DFT results

Sr19O18(O2) (P4/nnc) | r2SCAN | net magnetic moment μ 0.00 μB/atom
RuCo$_5$ (#189) | PBEsol | net magnetic moment μ 0.98 μB/atom
VPd$_6$Cu (#123) | r2SCAN | net magnetic moment μ 0.00 μB/atom
Ba$_6$Rh$_2$Ag (#12) | r2SCAN | net magnetic moment μ 0.00 μB/atom